Mg₃AgAu₂ in No. 164; r2SCAN; density of electronic states at ε_F 0.26 per eV per atom
YNi8Si3 in C2/c; r2SCAN; density of electronic states at ε_F 0.68 per eV per atom
Cu6AuGe2 in P-62m; r2SCAN; density of electronic states at ε_F 0.26 per eV per atom
Sc₆WSb₂ in No. 189; r2SCAN; density of electronic states at ε_F 0.37 per eV per atom
FeCoSi in No. 189; r2SCAN; density of electronic states at ε_F 0.35 per eV per atom
Hf₂AuAl in No. 38; r2SCAN; density of electronic states at ε_F 0.79 per eV per atom
HfTi3Ru4 in Pmmm; r2SCAN; density of electronic states at ε_F 0.23 per eV per atom
Ta₃WRu₂ in No. 74; r2SCAN; density of electronic states at ε_F 0.55 per eV per atom